Simulation summary

formula	space group	theory	result
Cs6OTe2	P-3m1	MACE-MPA-0 (machine-learned potential)	volume of the conventional unit cell (9 atoms) 399.9 Å³
A15 trivanadium silicide	-	SevenNet-0 (machine-learned potential)	volume of the conventional unit cell (8 atoms) 104.4 Å³
Y4C3	I-43d	DFT-HSE06	volume of the conventional unit cell (Z = 4) 486.6 Å³
Ga5AlAs6	Cm, #8	PET-OMAD-S (machine-learned potential)	volume of the conventional unit cell (24 atoms) 546.2 Å³
Ni3AgPb2Bi	Cm, #8	DFT-r2SCAN	volume of the conventional unit cell 264.8 Å³; number of formula units Z 2
Ir3Ni3Ge2Si2	Cm, #8	DFT-r2SCAN	volume of the conventional unit cell 279.0 Å³; number of atoms in the cell 20
CuZnNI	R3m, #160	DFT-PBE	volume of the conventional unit cell (hexagonal axes, 12 atoms) 216.1 Å³
InGaBP3	P3m1	AM05	volume of the conventional unit cell (6 atoms) 113.4 Å³
Mg2CuAgSb2	I-4c2	r2SCAN+rVV10	volume of the conventional unit cell (Z = 8) 993.6 Å³; volume per atom 20.70 Å³
BaPd2Ga2	P4/nmm	DFT-r2SCAN	volume of the conventional unit cell (10 atoms) 212.7 Å³
Y2La2ON3	Pm, #6	DFT-HSE06	volume of the conventional unit cell 128.3 Å³; number of atoms in the cell 8; volume per atom 16.03 Å³
CuScS2	P3m1	DFT-HSE06	volume of the conventional unit cell (4 atoms) 73.64 Å³; volume per atom 18.41 Å³
BaPt2Cu4	I4/mmm	DFT-HSE06	volume of the conventional unit cell 232.5 Å³; number of formula units Z 2
CoIr2S5	P21/m, #11	HSE06+D3	volume of the conventional unit cell 274.9 Å³; number of formula units Z 2
Na4LiAu3O4	Pmn21, #31	r2SCANh	volume of the conventional unit cell (Z = 2) 392.4 Å³
TaV2C2	Immm, #71	vdW-DF3-opt2	volume of the conventional unit cell 113.0 Å³; number of formula units Z 2
L12 AlCu3	Pm-3m	DFT-PBE	volume of the conventional unit cell 49.98 Å³; number of formula units Z 1; volume per atom 12.50 Å³
KNa3Pt2As4	Amm2, #38	DFT-r2SCAN	volume of the conventional unit cell 472.6 Å³; number of formula units Z 2; volume per atom 23.63 Å³
TlFe(CO3)2	R-3, #148	DFT-r2SCAN	volume of the conventional unit cell (hexagonal axes, Z = 3) 387.6 Å³
LiCoFeO4	Cm, #8	DFT-r2SCAN	volume of the conventional unit cell (Z = 4) 262.6 Å³
RbLuZnSe3	Cmcm, #63	r2SCANh	volume of the conventional unit cell 672.2 Å³; number of formula units Z 4
NaCl-type sodium hydride	-	DFT-r2SCAN	volume of the conventional unit cell 111.0 Å³; number of formula units Z 4
ZrTiI5Br	Cm	rev-vdW-DF2	volume of the conventional unit cell (16 atoms) 566.7 Å³; volume per atom 35.42 Å³
Pt5Cu2Sn	Pbam	DFT-r2SCAN	volume of the conventional unit cell (16 atoms) 239.8 Å³